DFT results

Compound & Symmetry & Case & Method & Remark & Result \\
\hline
NiF$_3$ & C2, monoclinic & - & r²SCAN+U shifted to the HSE06 gap & - & theoretical absorption onset relative to the band gap 0.00 eV; threshold energy for direct absorption of 10 per micrometer 2.45 eV; α at 589 nm (direct transitions only) 0.00 per μm; limiting efficiency of a 0.5-micrometre-thick solar cell based on the direct absorption spectrum 20.4 % \\
Mn$_6$N & C2/m, monoclinic & - & r2SCAN & - & formation energy from the elements -0.21 eV per atom \\
MgPtSn$_2$ & P$\bar{3}$m1, trigonal & - & r2SCAN & - & formation energy from the elements -0.42 eV per atom \\
KMnBr$_4$ & P$\bar{1}$, triclinic & - & r²SCAN+U+rVV10 & - & mean Bader charge on potassium atoms 0.86 e; mean Bader charge on manganese atoms 1.43 e; mean Bader charge on bromine atoms -0.57 e \\
SrRhAs$_2$ & Imm2, orthorhombic & - & r2SCAN & - & average imaginary part of the interband relative permittivity (800–2500 nm) 13 \\
Pb$_2$InGaTe$_5$ & Pbca, orthorhombic & - & r²SCAN+rVV10 & - & density ρ 6.48 g/cm³; energy relative to competing phases 73 meV/atom; crystal binding energy relative to isolated atoms 3.08 eV per atom \\
LiCe$_3$Pa$_3$S$_8$ & R$\bar{3}$m, rhombohedral & - & r2SCAN & - & lithium electric field gradient (V$_{zz}$) 0.00 ×10²¹ V/m² \\
HgInF$_6$ & P$\bar{1}$, triclinic & - & r2SCAN & - & effective electron mass along a direction 13° from [010] 12 mₑ; electron mass 20° off the ab-plane normal 22 mₑ \\
MnAl$_2$Te$_4$ & I$\bar{4}$2m, tetragonal & - & r²SCAN+rVV10 & - & rms thermal displacement of Mn atoms parallel to c at 298 K 0.121 Å; Mn RMS displacement ⊥ c at 298 K 0.133 Å; rms thermal displacement of Al atoms parallel to c at 298 K 0.122 Å; Al RMS displacement ⊥ c at 298 K 0.114 Å; rms thermal displacement of Te atoms parallel to c at 298 K 0.116 Å; Te RMS displacement ⊥ c at 298 K 0.116 Å \\
Hf3Co2Rh & Cmmm & - & r2SCAN & - & optical absorption per unit volume of a small spherical particle in water between 400 and 700 nm 12 μm²/μm³; optical absorption per unit volume of a small spherical particle in water between 700 and 1350 nm 7.7 μm²/μm³ \\
NiCr(PO$_4$)$_2$ & P1, triclinic & - & r²SCAN+U shifted to the HSE06 gap & - & refractive index in the long-wavelength limit 2.40; optical dielectric constant 5.78; refractive index at 589 nm 1.66; double refraction at long wavelengths 0.408; 589 nm birefringence 0.173; threshold energy for direct absorption of 1 per micrometer 0.97 eV \\
Y$_2$C$_3$N$_6$ & C2/m, monoclinic & - & N12 & - & relative permittivity ε$_r$ (electronic contribution, averaged over directions) 4.394; direction-averaged n(0) 2.096 \\
NbPS & Immm, orthorhombic & - & r2SCAN & metallic, and in good metals electrons carry most of the heat & electron thermal conductivity k$_e$ at 300 K (WF law) 7.8 W/m·K; ratio of bulk to shear moduli (K/G) 1.78; longitudinal acoustic velocity 7.05 km/s; transverse elastic wave velocity v$_t$ 3.99 km/s; average sound velocity 4.44 km/s; Debye temperature T$_D$ 521 K; amorphous limit of the lattice thermal conductivity 1.3 W/m·K \\
orthorhombic LaAsTe(001) contacted by C15 PrPt$_2$(110) & - & - & r²SCAN+rVV10 with HSE06 band edges & this method failed a lab check: a barrier's change between two metals on one substrate; 4f levels left out & Schottky barrier to the conduction band -0.03 eV; Schottky barrier to the valence band 0.48 eV \\
SrRuZnP & P4/nmm, tetragonal & - & r2SCAN & - & VLT (10 nm film) 37 %; bandwidth of hyperbolic dispersion 0.32 eV; average imaginary part of the interband relative permittivity (800–2500 nm) 20 \\
LiInP$_2$O$_7$ & P2$_1$, monoclinic & CB electrons & HSE06+SOC & - & Seebeck coefficient at 900 K and a carrier concentration of 1e+18 cm⁻³ -558 uV/K; Seebeck coefficient at 900 K and a carrier concentration of 1e+19 cm⁻³ -361 uV/K; Seebeck coefficient at 900 K and a carrier concentration of 1e+20 cm⁻³ -176 uV/K \\
CaNi$_2$Sn & P6$_3$/mmc, hexagonal & Mössbauer signal from 119Sn nuclei & r2SCAN & - & Sn isomer shift relative to CaSnO$_3$ or SnO$_2$ 1.54 mm/s; quadrupolar splitting for Sn -1.93 mm/s; tin electric field gradient (V$_{zz}$) 23.3 ×10²¹ V/m²; Sn-site field-gradient asymmetry parameter 0.00 \\
RbNaS & P4/nmm & F on S's site, in the growth that favours it most & r²SCAN+rVV10 with HSE06 band edges & - & ΔH$_f$ (E$_F$ = E$_{VBM}$ + E$_g$/2) 0.12 eV \\
Rh$_6$In$_5$Al & Cmmm, orthorhombic & - & r2SCAN & - & unscreened plasma frequency 4.68 eV; Fermi velocity v$_F$ (rms) 4.78 ×10⁵ m/s; resistivity–mean free path product (ρλ) 14.9 ×10⁻¹⁶ Ω m²; ω$_p$,min 4.62 eV; maximum plasma frequency 4.74 eV; electrical resistivity times electron mean free path (ρ·λ) for transport along the best axis 13.7 ×10⁻¹⁶ Ω m² \\
Ba$_2$Pd$_5$Pt$_5$ & Pmmm, orthorhombic & - & r2SCAN & - & V/N 19.2 Å³ per atom \\
AcCmV$_2$O$_8$ & I$\bar{4}$m2, tetragonal & - & r2SCAN & - & actinium electric field gradient (V$_{zz}$) 4.82 ×10²¹ V/m²; Ac-site field-gradient asymmetry parameter 0.00 \\
Rb3MgCd2F9 & P-3m1 & - & r2SCAN & - & mean Bader charge on rubidium atoms 0.90 e; mean Bader charge on magnesium atoms 1.79 e; mean Bader charge on cadmium atoms 1.49 e; mean Bader charge on fluorine atoms -0.83 e \\
Ba(AsF$_6$)$_2$(001) slab & P1, triclinic & terminated by F over F, F and As and, on the other side, terminated by F over F and F & r²SCAN+rVV10 & - & surface energy averaged over both terminations 0.077 J/m2; cleavage energy per unit area 9.6 meV Å⁻²; mean surface stress (f$_{xx}$ + f$_{yy}$)/2 (tension positive) 0.0 N/m \\
C$_{16}$H$_{14}$I$_2$N$_2$ & P2$_1$/c, monoclinic & - & r²SCAN+rVV10 & - & absolute value of eQV_zz/h at the iodine nucleus 1845 MHz; highest pure quadrupole resonance frequency of iodine 552 MHz \\